* KTm(SO4)2 (C2/m): r²SCAN (remark: 4f moments left out) magnetic moment 0.00 μB/formula unit
* Au5PtMnFe (Pmm2): GGA-PBEsol (remark: another spin order may be lower) magnetic moment 7.21 μB/formula unit
* SnHgCu2SeS3 (Cm): r2SCANh magnetic moment 0.00 μB/formula unit
* Ni2Co2Ru (C2/m): MS-PBEl (remark: another spin order may be lower) magnetic moment 4.72 μB/formula unit